formula & space group & functional & computed offset of the absorption onset above the band gap [eV] & optical absorption edge at 10 μm⁻¹ (direct transitions only) [eV] & direct contribution to the absorption coefficient at 589 nm [per μm] & photovoltaic efficiency limit of a 0.5 μm film from direct optical transitions [%] \\
\hline
Rb2NbI5Cl & I4mm & r2SCAN+rVV10 shifted to the HSE06 gap & 0.50 & 2.49 & 2.6 & 17.7 \\